First-principles data

When Sc2NS in R-3m is calculated with HSE, the near-Fermi-level density of states (DOS, window half-width ≈ 0.4 eV) is 0.271 states/eV per atom and the highest Gamma-point phonon wavenumber of the calculated cell is 455.6 cm-1.
When Al2V5TiC4 in P3m1, no. 156 is calculated with r²SCAN, the near-Fermi-level density of states (DOS, window half-width ≈ 0.4 eV) is 0.430 states/eV per atom.
When Zr substituting for Au in B11 TiAu in P4/nmm (6.25% Zr) is calculated with GGA-PBEsol, the near-Fermi-level density of states (DOS, window half-width ≈ 0.4 eV) is 0.728 states/eV per atom.
We ran rVV10 on Pt2VHfSe8 in P2/m, no. 10 (spin polarisation off) and found that its near-Fermi-level density of states (DOS, window half-width ≈ 0.4 eV) is 0.526 states/eV per atom and its ΔE with respect to the FM-initialized state is 186.6 meV per V atom.
We ran GGA-PBEsol on Pb3Lu6O2 in I4/mmm, no. 139 and found that its near-Fermi-level density of states (DOS, window half-width ≈ 0.4 eV) is 0.476 states/eV per atom.
We ran BEEF-vdW on the V_Zr^0 defect (11-fold site) in SnZn2Zr5 in Fmmm, no. 69 (periodic cell with 32 atoms) and found that its near-Fermi-level density of states (DOS, window half-width ≈ 0.4 eV) is 1.258 states/eV per atom.
When ordered NbS0.5Se0.5Te in P3m1, no. 156 (ordering with P3m1 symmetry, 27% of pairs unlike) is calculated with rev-vdW-DF2, the near-Fermi-level density of states (DOS, window half-width ≈ 0.4 eV) is 0.833 states/eV per atom and the ΔE relative to the P3m1 ordered structure (8% unlike pairs) is 8.871 meV/atom.
When MoTaSi2C4 in P3m1, no. 156 is calculated with r²SCAN, the near-Fermi-level density of states (DOS, window half-width ≈ 0.4 eV) is 0.374 states/eV per atom.